{"formula": "Rb3TlPu2Se6", "sg": "C2/m", "xc": "r²SCAN+rVV10", "hole mass (at 20° from a) [m_e]": 1.1, "hole mass (along b) [m_e]": 3.2, "hole mass (at 20° from the normal to the ab plane) [m_e]": 6.9}
{"formula": "ZrSnSeS3", "sg": "Pmn21", "xc": "r²SCAN+rVV10", "hole mass (along c) [m_e]": 0.44, "hole mass (along a) [m_e]": 2.9, "hole mass (along b) [m_e]": 3.5}
{"formula": "KAgAl2Br8", "sg": "P-3", "xc": "r²SCAN+rVV10", "hole mass (in the ab plane) [m_e]": 3.6, "hole mass (along c) [m_e]": 5.8}
{"formula": "Ag2GaAlTe4", "sg": "I-4", "xc": "r²SCAN+rVV10", "hole mass (in the ab plane) [m_e]": 0.61, "hole mass (along c) [m_e]": 0.34}
{"formula": "RbWO(P2O7)", "sg": "P21/c", "xc": "r²SCAN+U", "hole mass (along a) [m_e]": 1.8}
{"formula": "C12H18F4O6", "sg": "P21212", "xc": "r²SCAN+rVV10", "hole mass (along c) [m_e]": 9.2, "hole mass (along a) [m_e]": 22, "hole mass (along b) [m_e]": 30}
{"formula": "Ca2FeGaO5", "sg": "Pnma", "xc": "r²SCAN+U", "hole mass (along a) [m_e]": 0.43, "hole mass (along c) [m_e]": 0.60}
{"formula": "La3MgAlSe7", "sg": "P63", "xc": "r²SCAN+rVV10", "hole mass (in the ab plane) [m_e]": 1.2, "hole mass (along c) [m_e]": 0.94}
{"formula": "SrLa3NiCoO8", "sg": "Pm", "xc": "r²SCAN+U", "hole mass (at 3° from a) [m_e]": 2.1, "hole mass (along b) [m_e]": 4.7, "hole mass (at 3° from the normal to the ab plane) [m_e]": 17}
{"formula": "Zn3Mn6O16", "sg": "P21", "xc": "r²SCAN+U", "hole mass (along b) [m_e]": 8.1, "hole mass (at 22° from [101]) [m_e]": 13, "hole mass (at 22° from [10−1]) [m_e]": 24}
{"formula": "Ba(OH)2", "sg": "P21/c", "xc": "r²SCAN", "hole mass (at 6° from c) [m_e]": 3.2, "hole mass (along b) [m_e]": 6.8, "hole mass (at 6° from the normal to the bc plane) [m_e]": 21}
{"formula": "Tl2PdCl4", "sg": "P4/mmm", "xc": "r²SCAN+rVV10", "hole mass (in the ab plane) [m_e]": 0.70, "hole mass (along c) [m_e]": 0.46}
{"formula": "NaCrHfS4", "sg": "P2/m", "xc": "r²SCAN", "hole mass (along a) [m_e]": 0.39, "hole mass (along b) [m_e]": 1.1}
{"formula": "C10H4N2S4", "sg": "P21/c", "xc": "r²SCAN+rVV10", "hole mass (along a) [m_e]": 8.6}
{"formula": "Sr4SnN4", "sg": "P-1", "xc": "r²SCAN", "hole mass (at 26° from [1−10]) [m_e]": 1.5, "hole mass (at 21° from [11−1]) [m_e]": 1.9, "hole mass (at 11° from [1−11]) [m_e]": 2.3}
{"formula": "Ca2BiMnO6", "sg": "C2/m", "xc": "r²SCAN+U", "hole mass (at 17° from the normal to the bc plane) [m_e]": 1.8, "hole mass (along b) [m_e]": 2.3, "hole mass (at 17° from c) [m_e]": 5.1}